| Crystal | Symmetry | Method | Result |
|---|---|---|---|
| Pr2Mn9B2C4 | P6/mmm | DFT (PBE) | volume of the unit cell (17 atoms) 200.4 Å³; volume per atom 11.79 Å³ |
| Hf₆C₄As | Cmcm | r2SCAN meta-GGA | volume of the unit cell (Z = 4) 636.2 Å³ |
| KSnAs | R3m | DFT (PBEsol) | volume of the unit cell (hexagonal axes, 9 atoms) 278.7 Å³ |
| W2Be | I4/mcm | r2SCAN meta-GGA | volume of the unit cell (12 atoms) 156.4 Å³ |